Simulation summary

## NaScSnCl6 in P-31c
r²SCAN+rVV10 shifted to the HSE06 gap results
E_onset (direct absorption, α = 1/μm): 3.83 eV
theoretical energy difference ΔE (absorption onset minus band gap): 0.30 eV
E_onset (direct absorption, α = 10/μm): 4.09 eV
direct absorption coefficient at 589 nm: 0.00 per μm
ideal solar conversion efficiency of a 0.5 micron thick PV cell without phonon-assisted absorption: 0.2 %

## non-crystalline Se₀.₆₈Ge₀.₂₆Sb₀.₀₆
r²SCAN+D3 results
remark: a learned potential made the glass
formation energy: -0.173 eV/atom

## Mo₂Ni₆Rh in C2/m, No. 12
r2SCAN results
ΔE_f: -0.05 eV/atom

## Mn₂TiTe₆ in C2/m, No. 12
r²SCAN+rVV10 results
cell volume per atom: 27.5 Å3/atom

## HfFe₂ in Fd3̄m, No. 227
PBEsol+DMFT results
largest persistent d-electron local moment in the paramagnet: 0.755 Bohr magnetons
largest instantaneous d-shell magnetic moment: 1.938 Bohr magnetons
quasiparticle mass enhancement: 1.916

## Zr₅S₈ in R3̄m, No. 166
r2SCAN results
ρ × λ (worst axis): 25.4 ×10⁻¹⁶ Ω m²

## YMnGa in Pnma, No. 62
r2SCAN results
PDOS(E_F) of yttrium 4d orbitals per eV per atom of Y: 0.40
PDOS(E_F) of manganese 3d orbitals per eV per atom of Mn: 0.26
PDOS(E_F) of gallium 4s orbitals per eV per atom of Ga: 0.007
PDOS(E_F) of gallium 4p orbitals per eV per atom of Ga: 0.18

## B₁₃C₂ in R3̄m, No. 166
r2SCAN results
absorptive part of the interband relative permittivity at 0.5 eV: 36
absorptive part of the interband relative permittivity at 0.75 eV: 10
absorptive part of the interband relative permittivity at 1 eV: 3.7
absorptive part of the interband relative permittivity at 1.25 eV: 3.0
absorptive part of the interband relative permittivity at 1.5 eV: 2.7
absorptive part of the interband relative permittivity at 2 eV: 1.2

## BaAu₂(SO₄)₄ in C2/m, No. 12
r2SCAN results
frequency of the highest phonon mode: 1358 cm-1
highest LO phonon frequency at Γ: 1341 cm-1
phonon band centre: 493 cm-1
Debye temperature θ_D from the average phonon frequency: 945 K
largest gap in the phonon spectrum: 141 cm-1
E_ZPE: 91.6 meV per atom

## TaNbWMo in P4mm, No. 99
PET-MAD-S 1.6 (machine-learned potential) results
cell volume per atom: 16.9 Å3/atom

## Fr₂Li₂SiO₄ in P1̄, No. 2
r2SCAN results
E(VB) − E(VB−1): 0.01 eV

## Cs₄PuCl₇ in C2/m, No. 12
r²SCAN+rVV10 results
total magnetic moment per atom: 0.42 μ_B/atom

## Sr2RhHfO6 in C2/m
r2SCAN results
electronic density of states N(E_F) with SO coupling: 0.39 per eV per atom

## Bi₃(TeO₆)(BO₃) in P6₃, No. 173, N substitutional on O (N(O)), 6c position, (x, y, z) = (0.12, 0.58, 0.72)
r²SCAN with HSE06 band edges results
free-to-bound emission linewidth at 300 K (electron capture in charge state 0): 0.59 eV

## Tl₃Cu₂PdBr₈ in P3̄m1, No. 164
r²SCAN+U+rVV10 results
average Bader volume of Tl: 32.1 Å^3
average Bader volume of Cu: 14.9 Å^3
average Bader volume of Pd: 15.7 Å^3
average Bader volume of Br: 33.4 Å^3

## Cs₂NaVO₄(010) slab in P2₁/m, No. 11, 9.2 Å thin film
r2SCAN results
surface ionization potential (IP): 5.34 eV

## Ba₂CaB₆O₁₂ in R3̄c, No. 167, at T = 300 K
r2SCAN results
phonon frequency below which 50% of the heat is carried: 49 cm-1

## Cs₂KRbPt₂C₄ in Cm, No. 8, -3% biaxial strain in (010), no Poisson relaxation
PBEsol results
remark: without LO-TO splitting
highest phonon wavenumber at q = 0 (without LO–TO splitting): 1927 cm-1

## Sc₄SbTe₄ in C2/m, No. 12, ε_[001] = -2%, uniaxial
PBEsol results
D(E) averaged from about 0.2 eV below to about 0.2 eV above E_F: 0.320 states/eV per atom
strain energy E_s: 2.093 meV per atom
uniaxial stress (tension positive): -1.278 GPa

## YₓBi₁₋ₓVO₄ (x = 0.625) in I4₁/amd, No. 141, randomly substituted solid solution
r2SCAN results
ΔE_f: -2.85 eV/atom

## TaNb8O in Fmmm
r2SCAN results
density: 9.26 g/cm^3
cohesive energy: 6.62 eV/atom
N(E_F): 0.744 per eV per atom

## Ca₂Cr₂N₃ in C2/m, No. 12
r2SCAN results
maximum local spin magnetic moment μ_spin within a sphere: 1.87 Bohr magnetons

## Ag₅ZnIn in P4/mmm, No. 123
r2SCAN results
spectral extent of optical hyperbolicity: 0.00 eV
mean ε2 over 800–2500 nm (interband only, no Drude term): 19

## MgGeN2 in I-42d, Al on Ge's site
r²SCAN with HSE06 band edges results
remark: further charges may be stable
zero-phonon energy for electron capture at a centre of charge 0: 3.14 eV
Franck–Condon shift for electron capture at charge 0: 0.59 eV
mean energy of the phonons coupled to electron capture by a center of charge 0: 68 meV
lower limit of the Huang-Rhys parameter for electron capture at q = 0: 8.8
classical NMP barrier (e⁻ capture, initial charge state 0): 2.71 eV
emission peak energy for radiative electron capture in charge state 0: 2.54 eV

## In₈IrO₈(110) slab in Fm3̄m, No. 225, top layer 2 In, then 2 O
r2SCAN results
work function φ: 5.07 eV

## FeCo₅Mg₂ in I4/mmm, No. 139
LDA results
D(E) averaged from about 0.2 eV below to about 0.2 eV above E_F: 0.732 states/eV per atom
degree of spin polarisation around E_F: -40.29 %
largest local magnetic moment (spin contribution): 2.435 Bohr magnetons

## Rb₂AgGdCl₆ in Fm3̄m, No. 225
r²SCAN+SOC results
orbital magnetic moment of gadolinium with spins along the a axis: 0.014 Bohr magnetons

## Zr6Os4Hg3 in I4/mmm, compare: mixture
RPBE against the same mixture relaxed again results
E_RPBE(compound) − E_RPBE(competing-phase mixture): 38 meV per atom

## ZnAsF₅ in C2/c, No. 15
r2SCAN results
isochoric specific heat capacity (298 K): 0.633 J/(g K)

## K2Pb2Te2Se in C2/m
r²SCAN+rVV10 results
ΔE_f: -0.77 eV/atom

## KTmO₂ in P6₃/mmc, No. 194, wavelength: 213, thickness: 1200, diameter: 40, bias: 3, gap: HSE06, bands: semilocal
AMSET (on r²SCAN's bands) results
μ_e in the photodiode: 45.2 cm²/Vs
hole mobility in the photodiode: 7.0 cm²/Vs

## LaAlSn in P6̄m2, No. 187
r2SCAN results
size of the Al NMR quadrupolar coupling C_Q: 2.60 MHz
highest-frequency Al NQR line: 0.779 MHz
Sn-site V_zz: -6.14 ×10²¹ V/m²
(V_xx − V_yy)/V_zz at the Sn site: 0.00